| crystal | space group | system | functional | remark | result |
|---|---|---|---|---|---|
| wurtzite ZnO | P63mc | F on O's site next to a vacancy of O | HSE06 | - | net spin moment (charge +3) 0 μB; net spin moment (charge +1) 0 μB |
| 2H-molybdenum disulfide | P6_3/mmc, No. 194 | Ti-vacancy pair (Ti_Mo–V_Mo) | HSE06 | another spin is within 0.1 eV | net spin moment (charge 0) 0 μB; net spin moment (charge -2) 0 μB |
| IGZO | P2/m, No. 10 | Ga-vacancy pair (Ga_Zn–V_In), an ordered alloy | HSE06 | the host may rearrange around Ga_Zn–v_In(+1); Ga_Zn–v_In can rearrange into a lower defect | net spin moment (charge +1) 1 μB |
| cubic Sc2O3 | Ia-3 | Zr on Sc's site next to interstitial H | HSE06 | - | net spin moment (charge +2) 0 μB; net spin moment (charge 0) 0 μB; net spin moment (charge -2) 0 μB |
| 2H-tungsten diselenide | - | Nb substitutional on W (Nb_W) | HSE06 | - | net spin moment (charge -1) 0 μB |
| monoclinic hafnium oxide | P2_1/c, No. 14 | Al-Lu pair (Al_Hf–Lu_Hf) | HSE06 | the host may rearrange around Al_Hf–Lu_Hf(0) | net spin moment (charge 0) 0 μB |
| monoclinic ZrO2 | P21/c | Ca on Zr's site next to Ti on Zr's site | HSE06 | - | net spin moment (charge -2) 0 μB; net spin moment (charge -3) 1 μB |
| 3C-SiC | F-43m | vacancy of C next to a vacancy of Si | HSE06 | - | net spin moment (charge +1) 1 μB; net spin moment (charge 0) 2 μB; net spin moment (charge -1) 1 μB |
| zircon-type ZrSiO4 | - | Si monovacancy (V_Si) | HSE06 | v_Si can rearrange into a lower defect | net spin moment (charge -4) 0 μB |
| sapphire (alumina) | - | Hf-La pair (Hf_Al–La_Al) | HSE06 | - | net spin moment (charge +2) 1 μB; net spin moment (charge +1) 0 μB; net spin moment (charge 0) 1 μB; net spin moment (charge -1) 2 μB |
| rutile germanium dioxide | - | As-H pair (As_Ge–H_i) | HSE06 | - | net spin moment (charge +2) 0 μB; net spin moment (charge 0) 0 μB |
| w-aluminum nitride | - | S-Sc pair (S_N–Sc_Al) | HSE06 | - | net spin moment (charge +1) 0 μB; net spin moment (charge 0) 1 μB |
| ordered Hf0.5Zr0.5O2 | Pc, No. 7 | Sc-Y pair (Sc_Hf–Y_Zr), an ordered alloy | HSE06 | the host may rearrange around Sc_Hf–Y_Zr(+2) | net spin moment (charge +2) 2 μB |
| anatase (titanium dioxide) | - | vacancy-H pair (V_Ti–H_i) | HSE06 | the host may rearrange around v_Ti–H_i(+1) | net spin moment (charge +1) 2 μB |
| cubic BAs | F-43m | Be on B's site next to a vacancy of As | HSE06 | Be_B–v_As(-1) can rearrange into a lower defect; Be_B–v_As can rearrange into a lower defect | net spin moment (charge -1) 1 μB |
| CuAu-I ordered In0.5Ga0.5As | - | Si-vacancy pair (Si_In–V_As), an ordered alloy | HSE06 | the host may rearrange around Si_In–v_As(0) | net spin moment (charge 0) 0 μB |
| bixbyite indium oxide | Ia-3, No. 206 | Mo substitutional on In (Mo_In) | HSE06 | - | net spin moment (charge +3) 0 μB; net spin moment (charge +2) 1 μB; net spin moment (charge +1) 2 μB |